Computed values

When In2GaN3 (Imm2) is calculated with SevenNet-0 (machine-learned potential), the volume of the conventional unit cell is 174.9 Å³ and the number of atoms in the cell is 12. When BaW2O6 (C2/m) is calculated with HSEsol, the volume of the conventional unit cell (18 atoms) is 264.8 Å³ and the volume per atom is 14.71 Å³. We ran DFT-r2SCAN on TlSbF6 (R-3m) and found that its volume of the conventional unit cell (hexagonal axes, Z = 3) is 401.8 Å³. We ran r²SCAN+rVV10 on Rb4Sr28Sn11Bi28 (P23) and found that its volume of the conventional unit cell (Z = 1) is 2765 Å³ and its volume per atom is 38.94 Å³.